Simulation summary

compound & space group & functional & enthalpy of formation [eV atom⁻¹] \\
\hline
La₃V₂N₆ & #139 & r2SCAN meta-GGA & -1.53 \\